DFT results

FeCu2Zn4 (space group I4/mmm) by optB86b-vdW (remark: another spin order may be lower) -> total magnetic moment 2.06 μB per formula unit
Dy2CuGe4O12 (space group P-1) by r²SCAN+rVV10 (remark: 4f moments left out; the magnetic order is undecided) -> magnetic moment 1.00 μB/formula unit
copper(II) aluminate (space group Fd-3m) by WC -> magnetic moment 1.00 μB per formula unit
Sc$_{2}$TiIr$_{5}$B$_{2}$ (space group P4/mbm) by r²SCAN -> net moment 0.00 μB/formula unit
ScTa$_{6}$Ge (space group Pmmm) by r²SCAN -> net moment per formula unit 0.00 μB
ScCoRu (space group Imma) by revTPSS -> magnetic moment 0.00 μB/formula unit
MnP-type iron(III) phosphide by WC -> total spin moment 0.00 μB/formula unit
cobalt(II) antimonate (space group P-31m) by r²SCAN (remark: not the ground state) -> total magnetic moment 3.00 μB/formula unit
Nd$_{2}$BiSb$_{3}$O$_{8}$I$_{2}$ (space group I4mm) by GGA-PBEsol (remark: another spin order may be lower) -> magnetic moment 5.94 μB/formula unit
CsMnS$_{2}$ (space group P-1) by r²SCAN -> magnetic moment 0.00 μB per formula unit
V$_{4}$Si$_{4}$O$_{13}$ (space group P-1) by r²SCAN+U -> total magnetic moment per formula unit 0.00 μB
2H-molybdenum(IV) sulfide by r²SCAN+rVV10 -> total magnetic moment per formula unit 0.00 μB
LaAc$_{3}$Fe$_{4}$O$_{12}$ (space group R-3c) by r²SCAN+U -> net magnetic moment 0.00 μB/formula unit
B2 TiCo (space group Pm-3m) by rev-vdW-DF2 -> M$_{tot}$ 0.8 μB per formula unit
RuOsP (space group Pnma) by r²SCAN -> magnetic moment 0.00 μB per formula unit
SrGdScZrS6 (space group Pmc21) by r²SCAN -> net magnetic moment 0.00 μB per formula unit
Eu$_{5}$Rh$_{2}$ (space group C2/c) by r²SCAN -> total magnetization per formula unit 36.11 μ_B
MgCo4Zn3 (space group P4/mmm) by GGA-PBEsol (remark: doubtful: it relaxed to a cell whose proportions differ from the given one's by over 8%; another spin order may be lower) -> total spin moment per formula unit 4.38 μB
SmIrIn$_{2}$ (space group Cmcm) by r²SCAN+rVV10 (remark: 4f moments left out) -> magnetic moment per formula unit 0.00 μB
Dy4Mg2ZrGeO12 (space group P-1) by r²SCAN (remark: 4f moments left out) -> magnetic moment per formula unit 0.00 μB
K$_{3}$BaTcSb$_{3}$F$_{24}$ (space group Pmm2) by r²SCAN (remark: the magnetic order is undecided) -> net magnetic moment 3.00 μB per formula unit
Ni2Pd5Al (space group Pbam) by r²SCAN -> magnetic moment 0.00 μB per formula unit
Fe$_{3}$PtB$_{4}$ (space group Pm) by GGA-PBEsol (remark: another spin order may be lower) -> net magnetic moment 2.05 μB per formula unit
Y$_{3}$Fe$_{5}$O$_{12}$ garnet by BLYP -> total magnetic moment 5.0 μB/formula unit